- Si3PON5 (P21): first-order quasi-harmonic phonons in HSE06 (with r2SCAN's k-mesh correction) HSE06 bulk modulus (Reuss average) at 300 K 147.8 GPa, mean linear thermal expansion coefficient from 300 to 1000 K calculated with HSE06 2.5 ×10⁻⁶ K⁻¹, mean linear thermal expansivity α_V/3 at 300 K from HSE06 1.1 ×10⁻⁶ K⁻¹, HSE06 Grüneisen parameter γ at 300 K 0.25, C_p(300 K) from HSE06 134 J/(mol K), (∂P/∂T)_V at 300 K (HSE06) 0.47 MPa/K
- SnPdBaSi2 (I4mm): r²SCAN convex hull distance ΔE_hull 94 meV atom⁻¹, cohesive energy per atom 4.25 eV per atom, Fermi-level density of states 0.34 per eV per atom, unrenormalized Sommerfeld coefficient γ_0 4.00 mJ/(mol K²), density ρ 6.17 g/cm3, E_form (SOC) -0.500 eV per atom
- SrNi12B6 (R-3m): r²SCAN C_V at 50 K 51 J/(mol K), C_V at 100 K 175 J/(mol K), C_V at 200 K 323 J/(mol K), C_V at 298 K 388 J/(mol K), C_V at 600 K 448 J/(mol K), C_V at 1000 K 464 J/(mol K)
- Al2Pd (I4/mmm): PBEsol+DMFT γ_el 1.473 mJ/(mol K²)
- AgMgZnF6 (C2/c): r²SCAN C_V at 50 K 36.9 J/(mol K), C_V at 100 K 93.6 J/(mol K), C_V at 200 K 163.8 J/(mol K), C_V at 298 K 191.7 J/(mol K), C_V at 600 K 215.1 J/(mol K), C_V at 1000 K 221.4 J/(mol K)
- Ni2LaSrSb2 (P-3m1): r²SCAN convex hull distance ΔE_hull 46 meV atom⁻¹, cohesive energy per atom 4.22 eV per atom, Fermi-level density of states 0.32 per eV per atom, unrenormalized Sommerfeld coefficient γ_0 4.56 mJ/(mol K²), density ρ 6.60 g/cm3, E_form (SOC) -0.862 eV per atom
- CaSnB2O6 (R-3): r²SCAN phonon entropy at 50 K 6 J/(mol K), phonon entropy at 100 K 31 J/(mol K), phonon entropy at 200 K 92 J/(mol K), phonon entropy at 298 K 147 J/(mol K), phonon entropy at 600 K 277 J/(mol K), phonon entropy at 1000 K 391 J/(mol K)
- SnSi7 (Pmm2): PET-OMAD-S (machine-learned potential) minimum optical phonon frequency ω_min at the Γ point (imaginary modes negative) 70.37 cm-1, direction-averaged CLTE at 300 K 2.575 ×10⁻⁶ K⁻¹, Grüneisen γ(300 K) 0.382, constant-pressure heat capacity at 300 K 166.24 J/(mol K), entropy at 298.15 K 186.80 J/(mol K)
- Al6PtY2Si4 (R-3m): r²SCAN convex hull distance ΔE_hull 0.0 meV atom⁻¹, cohesive energy per atom 4.74 eV per atom, Fermi-level density of states 0.21 per eV per atom, unrenormalized Sommerfeld coefficient γ_0 6.5 mJ/(mol K²), density ρ 4.25 g/cm3, E_form (SOC) -0.579 eV per atom
- Y4CSe (P2/m): r²SCAN convex hull distance ΔE_hull 87 meV atom⁻¹, cohesive energy per atom 5.29 eV per atom, Fermi-level density of states 0.49 per eV per atom, unrenormalized Sommerfeld coefficient γ_0 6.96 mJ/(mol K²), density ρ 4.73 g/cm3
- Fe4ZrHf3 (P4/mmm): r²SCAN convex hull distance ΔE_hull 95 meV atom⁻¹, cohesive energy per atom 5.53 eV per atom, Fermi-level density of states 0.33 per eV per atom, unrenormalized Sommerfeld coefficient γ_0 6.16 mJ/(mol K²), density ρ 11.34 g/cm3, E_form (SOC) -0.113 eV per atom
- MnAs2 (Pnnm): PBEsol+DMFT γ_el 25.101 mJ/(mol K²)
- Rh2La2SiGeN2 (Imma): PBEsol+DMFT γ_el 6.104 mJ/(mol K²)
- SnAg2Ba2 (C2/c): r²SCAN convex hull distance ΔE_hull 25 meV atom⁻¹, cohesive energy per atom 3.10 eV per atom, Fermi-level density of states 0.10 per eV per atom, unrenormalized Sommerfeld coefficient γ_0 1.20 mJ/(mol K²), density ρ 6.54 g/cm3, E_form (SOC) -0.488 eV per atom
- Ti3S3Se2Te (P3m1): PBEsol+DMFT γ_el 10.584 mJ/(mol K²)
- BiTi2Zr (Cmcm): PBEsol+DMFT at 600 K with a fixed double counting magnetic-ion contribution to the states at the poorer edge of the DMFT gap (0 if there is no gap or a wide band sets it) 0.00 %, electronic heat capacity coefficient by DMFT 10.52 mJ/(mol K²)
- D022 Al3Hf (I4/mmm): r2SCAN, harmonic, at constant volume harmonic vibrational heat capacity at 298 K calculated with r2SCAN 89.2 J/(mol K)
- Co4CeB4 (P42/nmc): r²SCAN convex hull distance ΔE_hull 5 meV atom⁻¹, cohesive energy per atom 5.69 eV per atom, Fermi-level density of states 0.26 per eV per atom, unrenormalized Sommerfeld coefficient γ_0 5.58 mJ/(mol K²), density ρ 7.83 g/cm3
- Al6Ga2Sr (P4/mmm): r²SCAN convex hull distance ΔE_hull 73 meV atom⁻¹, cohesive energy per atom 3.39 eV per atom, Fermi-level density of states 0.37 per eV per atom, unrenormalized Sommerfeld coefficient γ_0 7.74 mJ/(mol K²), density ρ 3.82 g/cm3
- Rh2MgB2 (Fddd): r²SCAN convex hull distance ΔE_hull 62 meV atom⁻¹, cohesive energy per atom 5.43 eV per atom, Fermi-level density of states 0.06 per eV per atom, unrenormalized Sommerfeld coefficient γ_0 0.70 mJ/(mol K²), density ρ 6.26 g/cm3
- cubic Na2S: PBEsol minimum optical phonon frequency ω_min at the Γ point (imaginary modes negative) 188.9 cm-1, direction-averaged CLTE at 300 K 25.66 ×10⁻⁶ K⁻¹, Grüneisen γ(300 K) 1.343, constant-pressure heat capacity at 300 K 72.69 J/(mol K), entropy at 298.15 K 95.79 J/(mol K) [observed: heat capacity 79.45 J/(mol K) (298 K), standard entropy 96.2 J/(mol K) (cubic, 298 K)]
- MgNiS2 (P-4m2): PBEsol+DMFT γ_el 6.260 mJ/(mol K²)
- Pt14CrMo (P4/mmm): r²SCAN convex hull distance ΔE_hull 13 meV atom⁻¹, cohesive energy per atom 5.73 eV per atom, Fermi-level density of states 1.00 per eV per atom, unrenormalized Sommerfeld coefficient γ_0 37.9 mJ/(mol K²), density ρ 19.73 g/cm3, E_form (SOC) -0.173 eV per atom
- In3Cu4Ni (P3m1): PBEsol+DMFT γ_el 13.232 mJ/(mol K²)